First-principles data

compound; space group; system; theory; remark; result
manganese(IV) oxide; No. 84; -; r²SCAN+U; -; distance to the next valence band of its spin 0.08 eV
InAl₃BP₅; No. 160; on the lattice of InAl3BAs5; GGA-PBEsol; -; calculated smallest direct gap 0.188 eV
NiPtSi2; P21/m; (11-1) surface, ending in Ni over Si; r²SCAN; -; tensile surface stress averaged over directions 1.2 N/m
Mg₃Ag₂Ga₉; No. 71; -; r²SCAN; -; "permittivity at 633 nm (ε1) -20; permittivity at 633 nm (ε2) 39"
K₃Nd₃PaS₈; No. 166; -; r²SCAN+rVV10; 4f levels left out; "calculated least direct gap 0.38 eV; calculated band gap with spin-orbit coupling 0.31 eV"
Ag(111) [Fm3̄m] on a Pb(100) [Fm3̄m] substrate; -; -; r²SCAN+rVV10; -; "work of separation 1.51 J/m²; shortest distance across 2.89 Å; contact potential 0.649 eV"
Sc₂In₂YN₅; No. 166; -; HLE17; -; mean electron mass 0.46 m_e
zirconium monosulfide; No. 109; -; CHGNet 0.3.0 (machine-learned potential); -; lowest optical phonon at the zone centre (negative if imaginary) 81.52 cm⁻¹
MgHg₂S₃; No. 9; -; r²SCAN; -; calculated smallest direct gap 1.029 eV
K₄Y₃US₈; No. 166; -; r²SCAN+rVV10; -; mean electron mass 0.61 m_e
Ta₂CrOs; No. 123; -; PET-OMat-S (machine-learned potential); -; "shear modulus (Hill average) 109.8 GPa; Young's modulus (Hill average) 287.1 GPa; elastic constant C11 411.6 GPa; elastic constant C12 163.8 GPa; elastic constant C13 163.7 GPa; elastic constant C33 428.6 GPa"
Y2GeAs; Cmcm; (001) surface, 7.9 Å film; GGA-PBEsol; -; surface energy 1.3 J/m2